{"formula": "Ca8Zn2Ga", "sg": "Cm", "xc": "r2SCAN", "density of electronic states at εF [per eV per atom]": 0.68}
{"formula": "hexagonal BaCdOPo", "sg": "P6_3mc", "case": "+0.75% (10-10) biaxial strain", "xc": "vdW-DF2", "strain energy Es [meV per atom]": 0.581, "mean in-plane stress (negative in compression) [GPa]": 0.404}
{"formula": "rhombohedral Ca2Cl6GaNa", "sg": "R3", "xc": "r2SCAN with spin–orbit coupling", "magnitude of the valence-band spin splitting [meV]": 3, "conduction band spin-splitting energy [meV]": 0.00}
{"formula": "monoclinic LuO6TaTi", "sg": "P2_1/c", "xc": "r2SCAN", "elongation of the crystal's equilibrium form": 1.06, "flatness of the minimum-surface-energy crystal shape": 1.12, "fractional area of the dominant set of symmetry-equivalent faces on the Wulff polyhedron [%]": 20, "average surface energy of the equilibrium crystal shape [J m-2]": 1.299, "formation energy at a particle size of 5 nm [eV atom⁻¹]": -3.345, "sphericity (Wulff construction)": 0.96}
{"formula": "orthorhombic IrPt5V2", "sg": "Amm2", "xc": "r2SCAN", "N(EF) including spin-orbit coupling [per eV per atom]": 0.97, "cohesive energy including spin-orbit coupling [eV atom⁻¹]": 5.63}
{"formula": "GeS", "sg": "C2/m", "lab value": "GeS (Pnma): refractive index 3.267 (at 589 nm)", "xc": "r2SCAN+D4 with independent particles and HSE06's gap, at long wavelengths", "IPA birefringence Δn(0) in the static limit": 0.236, "zero-frequency IPA refractive index n(0)": 2.71}
{"formula": "orthorhombic In3Nb12Si", "sg": "Pmmm", "xc": "r2SCAN", "volume [Å³ per atom]": 18}
{"formula": "orthorhombic GeSbY2", "sg": "Cmcm", "xc": "r2SCAN", "enthalpy of formation [eV atom⁻¹]": -1.1}
{"formula": "orthorhombic B2NiW2", "sg": "Immm", "case": "free holes", "xc": "HSE06 with spin–orbit coupling", "thermoelectric power (TEP) at 900 K with doping of 1e+18 per cubic centimetre [μV/K]": 10, "thermoelectric power (TEP) at 900 K with doping of 1e+19 per cubic centimetre [μV/K]": 10, "thermoelectric power (TEP) at 900 K with doping of 1e+20 per cubic centimetre [μV/K]": 18, "thermoelectric power (TEP) at 900 K with doping of 1e+21 per cubic centimetre [μV/K]": 73}
{"formula": "monoclinic Na3Pu2S6Sc", "sg": "C2/m", "xc": "HSE06", "calculated E_gap [eV]": 2.5}
{"formula": "triclinic CeN4PuV", "sg": "P-1", "xc": "HSE06", "calculated E_gap [eV]": 0.0}
{"formula": "rhombohedral AlPdSc4Zn2", "sg": "R-3m", "xc": "r2SCAN", "Drude plasma energy ħΩ_p [eV]": 3.62, "r.m.s. Fermi speed [×10⁵ m/s]": 4.18, "ρλ [×10⁻¹⁶ Ω m²]": 16.8, "min. plasma freq. [eV]": 3.59, "ωp,max [eV]": 3.64, "ρλ along the most favorable axis [×10⁻¹⁶ Ω m²]": 16.7}
{"formula": "orthorhombic ordered Sr0.5Ca0.5CO3", "sg": "Pmc2_1", "case": "H at an interstitial site", "xc": "HSE06", "(1-/1+) level relative to the valence band maximum [eV]": 3.46, "(1-/1+) level's depth below the conduction band minimum [eV]": 3.33}
{"formula": "monoclinic As4Ba2CaIn2", "sg": "C2/m", "case": "T = 600 K", "xc": "r2SCAN+rVV10", "a-axis lattice thermal conductivity [W/(m K)]": 0.68, "lattice thermal conductivity along [010] [W/(m K)]": 1.1, "κph ∥ c [W/(m K)]": 0.67}
{"formula": "monoclinic Ba6FGe2N", "sg": "P2_1/c", "case": "negative charge carriers (e⁻)", "xc": "r2SCAN with spin–orbit coupling", "remark": "The undoped crystal's own electrons and holes change the coefficient by 10 μV/K or more up to 10¹⁸ per cm³ at 600 K and up to 10¹⁹ at 900 K, and the second set's often at heavier doping and lower temperature too. Those values hang on the gap, and on giving electrons and holes the same relaxation time. r2SCAN usually makes a gap too narrow. HSE06 gives these bands a gap of 0.78 eV", "thermoelectric power (TEP) at 900 K with doping of 1e+18 per cubic centimetre [μV/K]": -66, "thermoelectric power (TEP) at 900 K with doping of 1e+19 per cubic centimetre [μV/K]": -297, "thermoelectric power (TEP) at 900 K with doping of 1e+20 per cubic centimetre [μV/K]": -249, "thermoelectric power (TEP) at 900 K with doping of 1e+21 per cubic centimetre [μV/K]": -117}
{"formula": "MnPd2", "sg": "P-3m1", "case": "(01-11) surface", "xc": "r2SCAN", "workfunction [eV]": 4.7}
{"formula": "ferroelectric orthorhombic HfO2", "case": "Y atom occupying a Hf lattice site, 6.25% Y doping", "lab value": "HfO2 (phase not stated): band gap 6.0 eV (gate oxide)", "xc": "HSE06", "calculated largest energy gap near the Fermi level [eV]": 5.552, "calculated HOMO-LUMO energy gap ΔEHL [eV]": 0.113, "total spin moment ms of the cell [μ_B]": 1, "highest spin moment of any atom [μ_B]": 0.281}
{"formula": "rhombohedral O24P6Sn4Sr", "sg": "R-3", "xc": "r2SCAN", "largest phonon frequency in the Brillouin zone [cm^-1]": 1259, "highest longitudinal-optic mode frequency at the Brillouin zone centre [cm^-1]": 1259, "phonon band centre [cm^-1]": 496, "θD (from mean phonon frequency) [K]": 951, "width of the widest forbidden frequency range between phonon bands [cm^-1]": 306, "zero-point vibrational energy (ZPVE) [meV per atom]": 92.2}
{"formula": "Pnma CaTiO3(100) on F-43m SiC(110)", "xc": "r2SCAN+rVV10 with HSE06 band edges", "valence-band offset (CaTiO3 minus SiC) [eV]": -2.71, "conduction-band offset (CaTiO3 minus SiC) [eV]": -1.01}
{"formula": "rhombohedral CuNb4RuW2", "sg": "R-3m", "case": "neutral Nb vacancy defect (next to 3 Cu, 1 Ru and 4 W), 32-site supercell", "xc": "r2SCAN+SOC", "density of states within about 0.4 eV of the Fermi energy [states/eV per atom]": 0.595}
{"formula": "tetragonal GeMgN2", "sg": "I-42d", "case": "Ni atom occupying a Mg lattice site, at the chemical potentials of the host's decomposition phases", "xc": "r2SCAN with HSE06 band edges", "defect formation energy at mid-gap [eV]": 2.69}
{"formula": "triclinic C5H7N5O6", "sg": "P-1", "xc": "r2SCAN with spin–orbit coupling", "magnitude of the valence-band spin splitting [meV]": 0.00, "α (VB spin splitting) [eV Å]": 0.00, "conduction band spin-splitting energy [meV]": 0.00, "spin-splitting parameter α of the conduction band [eV Å]": 0.00}
{"formula": "Ba2InTaO6", "sg": "Fm-3m", "xc": "strained cells' stresses (r2SCAN)", "AMSET input longitudinal modulus [GPa]": 279}
{"formula": "Fe2P-type Pt2Ge", "sg": "P-62m", "xc": "PET-OMat-S (machine-learned potential)", "volume [Å³ per atom]": 16}
{"formula": "tetragonal Ca2OSnSr", "sg": "P4/mmm", "xc": "r2SCAN", "absolute value of the nuclear quadrupole coupling constant of oxygen [MHz]": 1.18, "highest NQR transition frequency for O [MHz]": 0.355}
{"formula": "SnGe2Si", "sg": "I-42d", "xc": "r2SCAN with spin–orbit coupling", "remark": "The undoped crystal's own electrons and holes change the coefficient by 10 μV/K or more up to 10¹⁸ per cm³ at 600 K and up to 10¹⁹ at 900 K, and the second set's often at heavier doping and lower temperature too. Those values, of which some even have their sign reversed, hang on the gap, and on giving electrons and holes the same relaxation time. r2SCAN usually makes a gap too narrow. HSE06 gives these bands a gap of 0.92 eV", "undoped Seebeck coefficient at 300 K in the density-of-states scattering model [μV/K]": 164, "undoped Seebeck coefficient at 600 K in the density-of-states scattering model [μV/K]": 74, "undoped Seebeck coefficient at 900 K in the density-of-states scattering model [μV/K]": 51}
{"formula": "(0001)-oriented trigonal Al2Ge2Yb surface", "sg": "P-3m1", "case": "6.7 Å thick film", "xc": "PBEsol", "workfunction [eV]": 4.2}
{"formula": "hexagonal In3NiRh2Y3", "sg": "P-62m", "xc": "r2SCAN", "elastic stiffness constant C11 [GPa]": 144, "elastic stiffness constant C12 [GPa]": 77.8, "elastic stiffness constant C13 [GPa]": 86.9, "elastic stiffness constant C33 [GPa]": 126, "elastic stiffness constant C44 [GPa]": 54.5}
{"formula": "Ti3V2P3", "sg": "P63/mcm", "xc": "r2SCAN", "Drude plasma energy ħΩ_p [eV]": 2.52, "r.m.s. Fermi speed [×10⁵ m/s]": 2.16, "ρλ [×10⁻¹⁶ Ω m²]": 19.5, "min. plasma freq. [eV]": 2.14, "ωp,max [eV]": 3.16, "ρλ along the most favorable axis [×10⁻¹⁶ Ω m²]": 13.1}
{"formula": "P43212 Y2Ge2O7(100) on P63/mmc MoTe2(0001)", "xc": "r2SCAN+rVV10", "work of separation W_sep [J m-2]": 0.387, "minimum interfacial distance [Å]": 2.75, "potential step due to the interface dipole [eV]": 0.341}
{"formula": "monoclinic K3NdPm2Te6", "sg": "C2/m", "xc": "r2SCAN+rVV10 shifted to the HSE06 gap", "refractive index n for 589 nm light polarised normal to (001)": 2.62, "b-axis refractive index at 589 nm": 2.97, "refractive index na at 589 nm": 2.97}
{"formula": "HfGeTe4(010) [Cmc2_1]/SnS(100) [Pnma]", "xc": "r2SCAN+rVV10", "work of separation W_sep [J m-2]": 0.22, "minimum interfacial distance [Å]": 3.48, "potential step due to the interface dipole [eV]": 0.05}